DFT results

compound  space group  functional  remark  result  measured
rubidium thallium sulfide (RbTlS₄)  P1, no. 1  r2SCAN+rVV10  -  density ρ 4.06 g cm⁻³; formation energy ΔEcp relative to the most competing phases 33 meV/atom; cohesive energy Ec 3.07 eV/atom  -
amorphous Ge38Si25Te29Se8  -  r2SCAN+rVV10  a learned potential made the glass  density ρ 4.621 g cm⁻³; Young's modulus E 41.713 GPa; mean coordination number 3.280; mean bond distance 2.510 Å; formation energy per atom 0.060 eV/atom  -
C4H4AgF4N2NbO  Cmce  r2SCAN+rVV10  elastically unstable  density ρ 3.08 g cm⁻³  -
scandium titanium oxide (Sc₂Ti₂O₇)  C2/m, no. 12  DFT (r2SCAN)  -  density ρ 3.43 g cm⁻³; cohesive energy Ec 6.95 eV/atom  -
strontium chromium vanadium oxide (SrCr₂VO₆)  Cmc2₁, no. 36  r2SCAN+U  -  density ρ 4.28 g cm⁻³; formation energy ΔEcp relative to the most competing phases 59 meV/atom  -
intermetallic ScHfMn₂Co₄  P4/mmm, no. 123  DFT (r2SCAN)  -  density ρ 8.75 g cm⁻³; formation energy ΔEcp relative to the most competing phases 26 meV/atom; cohesive energy Ec 4.75 eV/atom; total DOS at the Fermi energy 0.34 per eV per atom  -
amorphous Al55Zr28Hf17 oxynitride with 37% N  -  r2SCAN+rVV10  a learned potential made the glass  density ρ 5.256 g cm⁻³; Young's modulus E 169.182 GPa; average coordination number of the cations 5.065; mean bond distance 2.006 Å; formation energy per atom -2.659 eV/atom  -
hafnium titanium tin boride (Hf₃Ti₂SnB₈)  P6̄m2, no. 187  DFT (r2SCAN)  -  density ρ 9.07 g cm⁻³; cohesive energy Ec 6.78 eV/atom; total DOS at the Fermi energy 0.152 per eV per atom  -
ZnSc3N2  P63/mmc  DFT (r2SCAN)  -  density ρ 4.42 g cm⁻³; formation energy ΔEcp relative to the most competing phases 97 meV/atom; cohesive energy Ec 5.35 eV/atom; total DOS at the Fermi energy 0.50 per eV per atom  -
GeSe₂  C2/m, no. 12  r2SCAN+rVV10  -  density ρ 4.72 g cm⁻³; cohesive energy Ec 3.45 eV/atom  GeSe2 (amorphous): density = 4.22 g/cm³; GeSe2 (phase not stated): cohesive energy = 3.14 eV per atom (heats of formation)
BeMg₃S₂Te₂  R3m, no. 160  DFT (PBEsol)  -  density ρ 3.340 g cm⁻³; average distance from each atom to its closest neighbor 2.401 Å; a 4.117 Å; c lattice constant 40.78 Å; average of the 4 shortest interatomic distances from the Mg site 2.581 Å  -
CaFe2O4-type CrNaO₄Ti  -  r2SCAN+U  -  density ρ 4.32 g cm⁻³; formation energy ΔEcp relative to the most competing phases -4 meV/atom  -
magnesium manganese iron sulfide (MgMnFeS₃)  P4/nmm, no. 129  r2SCAN+rVV10  -  density ρ 3.41 g cm⁻³; formation energy ΔEcp relative to the most competing phases 226 meV/atom; cohesive energy Ec 4.12 eV/atom; total DOS at the Fermi energy 0.03 per eV per atom  -
intermetallic Hf₃Fe  P4/mmm, no. 123  DFT (r2SCAN)  -  density ρ 13.00 g cm⁻³; average distance from each atom to its closest neighbor 2.829 Å; a 3.204 Å; c lattice constant 7.357 Å; shortest Fe nearest-neighbor distance 2.730 Å  -
tungsten molybdenum nickel boride (WMo₂NiB₃)  Cmcm, no. 63  DFT (r2SCAN)  -  density ρ 10.80 g cm⁻³; formation energy ΔEcp relative to the most competing phases 1 meV/atom; cohesive energy Ec 6.56 eV/atom; total DOS at the Fermi energy 0.33 per eV per atom  -
thallium niobium sulfide (Tl₄Nb₂S₁₁)  C2, no. 5  DFT (r2SCAN)  -  density ρ 4.64 g cm⁻³; formation energy ΔEcp relative to the most competing phases 27 meV/atom; cohesive energy Ec 3.80 eV/atom  -
scandium silver oxide (Sc₃AgO)  I4/mcm, no. 140  DFT (r2SCAN)  -  density ρ 5.09 g cm⁻³  -
zinc iron oxide (Zn₃FeO₄)  Pmn2₁, no. 31  r2SCAN+U  -  density ρ 5.45 g cm⁻³; formation energy ΔEcp relative to the most competing phases 29 meV/atom  -
glassy As₂₈Sb₃₂S₄₀ (at.%)  -  r2SCAN+rVV10  a learned potential made the glass  density ρ 4.38 g cm⁻³  -
Cd₂Mn₂SSe₃  R3m, no. 160  DFT (r2SCAN)  not the ground state  density ρ 5.980 g cm⁻³; average distance from each atom to its closest neighbor 2.733 Å; a 3.896 Å; c lattice constant 38.26 Å; average of the 6 shortest interatomic distances from the Mn site 2.716 Å  -
intermetallic Hf₄Ni₃Au  Pm, no. 6  DFT (r2SCAN)  -  density ρ 13.24 g cm⁻³; average distance from each atom to its closest neighbor 2.659 Å; a 5.356 Å; b-axis length 4.115 Å; c lattice constant 6.622 Å; cell angle beta (conventional cell) 110.9 °  -
glassy (Al₂O₃)₀.₅(SiO₂)₀.₄₆₂(Ta₂O₅)₀.₀₃₈  -  a learned potential  -  density ρ 3.001 g cm⁻³; number density (ρN) 78.426 atoms/nm³; average coordination number of the cations 4.331  -
scandium aluminum boride (Sc₃Al₂B₂)  Cmmm, no. 65  DFT (r2SCAN)  -  density ρ 3.31 g cm⁻³; formation energy ΔEcp relative to the most competing phases 25 meV/atom; cohesive energy Ec 5.16 eV/atom; total DOS at the Fermi energy 0.30 per eV per atom  -
intermetallic CrCo₆Ga  Fm3̄m, no. 225  DFT (r2SCAN)  -  density ρ 8.73 g cm⁻³; cohesive energy Ec 4.24 eV/atom; total DOS at the Fermi energy 0.971 per eV per atom  -